Calculated properties

1. LaSiH in Cmcm: r2SCAN (remark: without scattering by electrons; metallic, and in good metals electrons carry most of the heat; the lattice part leaves out scattering by electrons, so may be too high) lattice thermal conductivity along the a axis at room temperature from the Boltzmann transport equation with r2SCAN 15.73 W/(m K), lattice thermal conductivity along the b axis at room temperature (BTE, r2SCAN) 10.95 W/(m K), κ<sub>L</sub>,c(300 K) from DFT (r2SCAN) + phonon BTE 20.33 W/(m K), r2SCAN-BTE orientationally averaged lattice thermal conductivity at room temperature in the isotopically pure limit 15.78 W/(m K), maximum directional lattice thermal conductivity at room temperature from the Boltzmann transport equation with r2SCAN 20.33 W/(m K)
2. Ag2MgGeTe4 in I-42m: r2SCAN lattice thermal conductivity along the a axis at room temperature from the Boltzmann transport equation with r2SCAN 1.23 W/(m K), lattice thermal conductivity along the b axis at room temperature (BTE, r2SCAN) 1.23 W/(m K), κ<sub>L</sub>,c(300 K) from DFT (r2SCAN) + phonon BTE 0.88 W/(m K), phonon mean free path at 50% cumulative lattice thermal conductivity at room temperature (BTE, r2SCAN) 25.7 nm, r2SCAN-BTE orientationally averaged lattice thermal conductivity at room temperature in the isotopically pure limit 1.13 W/(m K), r2SCAN BTE 4ph share of heat-carrying phonon scattering at room temperature 26.1 %
3. Ca<sub>2</sub>PBr in R-3m: r²SCAN+rVV10 lattice thermal conductivity along the a axis at room temperature from the Boltzmann transport equation with r2SCAN 3.18 W/(m K), lattice thermal conductivity along the b axis at room temperature (BTE, r2SCAN) 3.18 W/(m K), κ<sub>L</sub>,c(300 K) from DFT (r2SCAN) + phonon BTE 1.96 W/(m K), phonon mean free path at 50% cumulative lattice thermal conductivity at room temperature (BTE, r2SCAN) 7.8 nm, r2SCAN-BTE orientationally averaged lattice thermal conductivity at room temperature in the isotopically pure limit 2.80 W/(m K), r2SCAN BTE 4ph share of heat-carrying phonon scattering at room temperature 16.3 %
4. NaGa<sub>3</sub>N<sub>3</sub>H in P3m1: r2SCAN lattice thermal conductivity along the a axis at room temperature from the Boltzmann transport equation with r2SCAN 42.51 W/(m K), lattice thermal conductivity along the b axis at room temperature (BTE, r2SCAN) 42.51 W/(m K), κ<sub>L</sub>,c(300 K) from DFT (r2SCAN) + phonon BTE 2.51 W/(m K), phonon mean free path at 50% cumulative lattice thermal conductivity at room temperature (BTE, r2SCAN) 48.8 nm, r2SCAN-BTE orientationally averaged lattice thermal conductivity at room temperature in the isotopically pure limit 30.82 W/(m K), r2SCAN BTE 4ph share of heat-carrying phonon scattering at room temperature 10.4 %